DFT results

We ran HSE06+SOC on free carriers (electrons) in 6H-CdI$_{2}$ (P$\bar{3}$m1, trigonal) and found that its Seebeck coefficient S at T = 600 K and doping concentration 1e+18 cm⁻³ is -603 μV/K, its Seebeck coefficient S at T = 600 K and doping concentration 1e+19 cm⁻³ is -406 μV/K, its Seebeck coefficient S at T = 600 K and doping concentration 1e+20 cm⁻³ is -213 μV/K and its Seebeck coefficient S at T = 600 K and doping concentration 1e+21 cm⁻³ is -70 μV/K.

When mobile holes (h⁺) in ordered InAs$_{0.75}$P$_{0.25}$ (Pmm2, orthorhombic) is calculated with r2SCAN+SOC (remark: The undoped crystal's own electrons and holes change the coefficient by 10 μV/K or more up to 10¹⁸ per cm³ at 600 K and up to 10¹⁹ at 900 K, and the second set's often at heavier doping and lower temperature too. Those values, of which some even have their sign reversed, hang on the gap, and on giving electrons and holes the same relaxation time. r2SCAN usually makes a gap too narrow. HSE06 gives these bands a gap of 0.59 eV), the Seebeck coefficient S at T = 600 K and doping concentration 1e+19 cm⁻³ is 364 μV/K, the Seebeck coefficient S at T = 600 K and doping concentration 1e+20 cm⁻³ is 196 μV/K and the Seebeck coefficient S at T = 600 K and doping concentration 1e+21 cm⁻³ is 77 μV/K.

When free carriers (electrons) in Ba$_{2}$MgSi$_{2}$O$_{7}$ (P$\bar{4}$2$_{1}$m, tetragonal) is calculated with HSE06+SOC, the Seebeck coefficient S at T = 600 K and doping concentration 1e+18 cm⁻³ is -487 μV/K, the Seebeck coefficient S at T = 600 K and doping concentration 1e+19 cm⁻³ is -291 μV/K and the Seebeck coefficient S at T = 600 K and doping concentration 1e+20 cm⁻³ is -120 μV/K.

When holes in ZnSnSbAs (R3m) is calculated with HSE06+SOC, the Seebeck coefficient S at T = 600 K and doping concentration 1e+18 cm⁻³ is 27 μV/K, the Seebeck coefficient S at T = 600 K and doping concentration 1e+19 cm⁻³ is 219 μV/K and the Seebeck coefficient S at T = 600 K and doping concentration 1e+20 cm⁻³ is 128 μV/K.

We ran r2SCAN+SOC on holes in CaAg2O4 (I41/a) (remark: The undoped crystal's own electrons and holes change the coefficient by 10 μV/K or more up to 10¹⁸ per cm³ at 900 K, and the second set's often at heavier doping and lower temperature too. Those values hang on the gap, and on giving electrons and holes the same relaxation time. r2SCAN usually makes a gap too narrow. HSE06 gives these bands a gap of 2.48 eV) and found that its Seebeck coefficient S at T = 600 K and doping concentration 1e+18 cm⁻³ is 840 μV/K, its Seebeck coefficient S at T = 600 K and doping concentration 1e+19 cm⁻³ is 641 μV/K, its Seebeck coefficient S at T = 600 K and doping concentration 1e+20 cm⁻³ is 443 μV/K and its Seebeck coefficient S at T = 600 K and doping concentration 1e+21 cm⁻³ is 245 μV/K.

When free carriers (electrons) in BaCa$_{2}$O$_{3}$ (P$\bar{3}$m1, trigonal) is calculated with r2SCAN+SOC, the Seebeck coefficient S at T = 600 K and doping concentration 1e+18 cm⁻³ is -634 μV/K, the Seebeck coefficient S at T = 600 K and doping concentration 1e+19 cm⁻³ is -436 μV/K, the Seebeck coefficient S at T = 600 K and doping concentration 1e+20 cm⁻³ is -244 μV/K and the Seebeck coefficient S at T = 600 K and doping concentration 1e+21 cm⁻³ is -87 μV/K.

We ran r2SCAN+SOC on free carriers (electrons) in Ba$_{2}$PdO$_{3}$ (Immm, orthorhombic) (remark: The undoped crystal's own electrons and holes change the coefficient by 10 μV/K or more up to 10¹⁸ per cm³ at 300 K, up to 10¹⁹ at 600 K and up to 10²⁰ at 900 K, and the second set's often at heavier doping and lower temperature too. Those values hang on the gap, and on giving electrons and holes the same relaxation time. r2SCAN usually makes a gap too narrow. HSE06 gives these bands a gap of 1.70 eV) and found that its Seebeck coefficient S at T = 600 K and doping concentration 1e+18 cm⁻³ is -255 μV/K, its Seebeck coefficient S at T = 600 K and doping concentration 1e+19 cm⁻³ is -300 μV/K, its Seebeck coefficient S at T = 600 K and doping concentration 1e+20 cm⁻³ is -239 μV/K and its Seebeck coefficient S at T = 600 K and doping concentration 1e+21 cm⁻³ is -86 μV/K.

When mobile holes (h⁺) in KTlCl$_{4}$ (I4$_{1}$/a, tetragonal) is calculated with HSE06+SOC (remark: The holes are so heavy that they may hop rather than move in bands, which the calculation assumes), the Seebeck coefficient S at T = 600 K and doping concentration 1e+18 cm⁻³ is 811 μV/K, the Seebeck coefficient S at T = 600 K and doping concentration 1e+19 cm⁻³ is 612 μV/K, the Seebeck coefficient S at T = 600 K and doping concentration 1e+20 cm⁻³ is 414 μV/K and the Seebeck coefficient S at T = 600 K and doping concentration 1e+21 cm⁻³ is 218 μV/K.

When free carriers (electrons) in CaPt$_{3}$O$_{6}$ (Cmmm, orthorhombic) is calculated with r2SCAN+SOC (remark: The undoped crystal's own electrons and holes change the coefficient by 10 μV/K or more up to 10¹⁹ per cm³ at 300 K, up to 10²⁰ at 600 K and up to 10²¹ at 900 K, and the second set's often at heavier doping and lower temperature too. Those values, of which some even have their sign reversed, hang on the gap, and on giving electrons and holes the same relaxation time. r2SCAN usually makes a gap too narrow. HSE06 gives these bands a gap of 1.02 eV), the Seebeck coefficient S at T = 600 K and doping concentration 1e+18 cm⁻³ is 205 μV/K, the Seebeck coefficient S at T = 600 K and doping concentration 1e+19 cm⁻³ is 174 μV/K, the Seebeck coefficient S at T = 600 K and doping concentration 1e+20 cm⁻³ is -124 μV/K and the Seebeck coefficient S at T = 600 K and doping concentration 1e+21 cm⁻³ is -152 μV/K.

We ran HSE06+SOC on holes in SrIn2 (P63/mmc) and found that its Seebeck coefficient S at T = 600 K and doping concentration 1e+18 cm⁻³ is -40 μV/K, its Seebeck coefficient S at T = 600 K and doping concentration 1e+19 cm⁻³ is -39 μV/K, its Seebeck coefficient S at T = 600 K and doping concentration 1e+20 cm⁻³ is -31 μV/K and its Seebeck coefficient S at T = 600 K and doping concentration 1e+21 cm⁻³ is 29 μV/K.

When electrons in CsBO2 (R-3c) is calculated with r2SCAN+SOC, the Seebeck coefficient S at T = 600 K and doping concentration 1e+18 cm⁻³ is -504 μV/K, the Seebeck coefficient S at T = 600 K and doping concentration 1e+19 cm⁻³ is -308 μV/K and the Seebeck coefficient S at T = 600 K and doping concentration 1e+20 cm⁻³ is -132 μV/K.

When mobile holes (h⁺) in Ti$_{3}$Ni$_{4}$Sb$_{4}$ (I$\bar{4}$2m, tetragonal) is calculated with HSE06+SOC, the Seebeck coefficient S at T = 600 K and doping concentration 1e+18 cm⁻³ is 684 μV/K, the Seebeck coefficient S at T = 600 K and doping concentration 1e+19 cm⁻³ is 496 μV/K, the Seebeck coefficient S at T = 600 K and doping concentration 1e+20 cm⁻³ is 304 μV/K and the Seebeck coefficient S at T = 600 K and doping concentration 1e+21 cm⁻³ is 145 μV/K.

When mobile holes (h⁺) in As$_{5}$Te$_{7}$I (Cm, monoclinic) is calculated with HSE06+SOC, the Seebeck coefficient S at T = 600 K and doping concentration 1e+18 cm⁻³ is 286 μV/K, the Seebeck coefficient S at T = 600 K and doping concentration 1e+19 cm⁻³ is 428 μV/K, the Seebeck coefficient S at T = 600 K and doping concentration 1e+20 cm⁻³ is 237 μV/K and the Seebeck coefficient S at T = 600 K and doping concentration 1e+21 cm⁻³ is 58 μV/K.

We ran HSE06+SOC on free carriers (electrons) in Ba$_{2}$SnTe$_{2}$S$_{2}$ (P2$_{1}$/m, monoclinic) and found that its Seebeck coefficient S at T = 600 K and doping concentration 1e+18 cm⁻³ is -512 μV/K, its Seebeck coefficient S at T = 600 K and doping concentration 1e+19 cm⁻³ is -317 μV/K, its Seebeck coefficient S at T = 600 K and doping concentration 1e+20 cm⁻³ is -145 μV/K and its Seebeck coefficient S at T = 600 K and doping concentration 1e+21 cm⁻³ is -60 μV/K.

We ran r2SCAN+SOC on electrons in In2SnSe (I-42d) (remark: The undoped crystal's own electrons and holes change the coefficient by 10 μV/K or more up to 10¹⁸ per cm³ at 300 K, up to 10¹⁸ at 600 K and up to 10¹⁹ at 900 K, and the second set's often at heavier doping and lower temperature too. Those values hang on the gap, and on giving electrons and holes the same relaxation time. r2SCAN can close a real gap) and found that its Seebeck coefficient S at T = 600 K and doping concentration 1e+18 cm⁻³ is -66 μV/K and its Seebeck coefficient S at T = 600 K and doping concentration 1e+19 cm⁻³ is -68 μV/K.

We ran r2SCAN+SOC on free carriers (electrons) in ordered Zr$_{0.5}$Ti$_{0.5}$Se$_{2}$ (P2/m, monoclinic) (remark: The undoped crystal's own electrons and holes change the coefficient by 10 μV/K or more up to 10²⁰ per cm³ at 300 K, up to 10²⁰ at 600 K and up to 10²¹ at 900 K, and the second set's often at heavier doping and lower temperature too. Those values, of which some even have their sign reversed, hang on the overlap, and on giving electrons and holes the same relaxation time. r2SCAN can close a real gap. HSE06 gives these bands a gap of 0.23 eV) and found that its Seebeck coefficient S at T = 600 K and doping concentration 1e+18 cm⁻³ is 22 μV/K, its Seebeck coefficient S at T = 600 K and doping concentration 1e+19 cm⁻³ is 15 μV/K, its Seebeck coefficient S at T = 600 K and doping concentration 1e+20 cm⁻³ is -52 μV/K and its Seebeck coefficient S at T = 600 K and doping concentration 1e+21 cm⁻³ is -121 μV/K.